Calculated properties

* Al5PtPd2 in I4/mmm: EAM (force field) unit cell volume (Z = 2) 246.3 Å³
* tetragonal Y3RuZn2 in P4/mmm, tetragonal: optB88-vdW unit cell volume 130.4 Å³, number of formula units Z 1, volume per atom 21.73 Å³